Simulation summary

CsFeUSe3 (space group Cmcm)
functional: HSE06
calculated gap of one spin: 2.86 eV

NaLi2Au3C6 (space group R32)
functional: r²SCAN
mean electron effective mass: 0.27 m_e

amorphous Fe67P18B15
functional: r²SCAN
remark: a learned potential made the glass
harmonic heat capacity (500 K): 0.527 J/(g K)
harmonic heat capacity (600 K): 0.537 J/(g K)

rhombohedral MgZrO3 (magnesium zirconium trioxide) (space group R3c, rhombohedral), T/K = 300
functional: r²SCAN
cubic forces at classical thermal displacements percent of harmonic: 15
four phonon percent of heat carrying phonons scattering: 3
tunnelling percent of conductivity: 4

monoclinic Sr3Sn2MoO9 (space group C2/m, monoclinic)
functional: r2SCAN+U
energy above hull: 42 meV/atom
density: 6.17 g/cm³
formation energy with spin-orbit coupling: -2.548 eV/atom

I-4 Ni3P(110) on F-43m ScPdSb(110)
functional: r2SCAN+rVV10
remark: this method failed a lab check: work of separation
work of separation: 2.18 J/m²

tetragonal Sr2ZnGa4Ge3 (space group P-4m2, tetragonal)
functional: r²SCAN
shear modulus: 25.0 GPa
Young's modulus: 65.6 GPa
Poisson ratio: 0.31
density: 5.72 g/cm³
hydrostatic bulk modulus: 57.9 GPa
universal anisotropy index: 1.7

rhombohedral Cs2LiAl3F12 (space group R-3m, rhombohedral)
functional: r²SCAN
mean phonon frequency (Cs): 57 cm-1
mean phonon frequency (Li): 316 cm-1
mean phonon frequency (Al): 463 cm-1
mean phonon frequency (F): 328 cm-1

rhombohedral Cs2K2CdAs2 (space group R-3m, rhombohedral)
functional: mBEEF
volume: 44.5 Å³/atom

Ni4Ga3Al (space group R3)
functional: r²SCAN
unscreened plasma energy of free electrons: 3.16 eV
least unscreened plasma energy over polarisations: 3.10 eV
lowest plasmon: 17.84 eV
sunlight absorbed by an opaque piece: 44 %
daylight through a 10 nm film: 20 %
width of hyperbolic range: 0.00 eV

tetragonal URuAl5 (space group P4/mmm, tetragonal)
functional: r²SCAN
remark: not the ground state
calculated band gap: 0.00 eV

monoclinic Rb3Ge2Br7 (space group P2_1/c, monoclinic)
functional: r2SCAN+rVV10
mean electron effective mass: 0.85 m_e

trigonal NaCoS2 (space group P-3m1, trigonal)
functional: r²SCAN
mean Bader charge (Na): 0.84 e
mean Bader charge (Co): 0.82 e
mean Bader charge (S): -0.83 e

tetragonal Ba5Zn2Sn (space group I4/mcm, tetragonal)
functional: r²SCAN
net magnetic moment: 0.09 μB/atom

monoclinic C20H22F4O6S2 (space group C2, monoclinic)
functional: r2SCAN+rVV10
electrons per atom (filled shells, S 3p): 1.5
band centre from the valence band top (filled shells, S 3p): -6.69 eV
electrons per atom (filled shells, F 2p): 5.3
band centre from the valence band top (filled shells, F 2p): -4.12 eV

orthorhombic Mg3Au5 (space group Cmmm, orthorhombic)
functional: r²SCAN
calculated band gap with spin-orbit coupling: 0.00 eV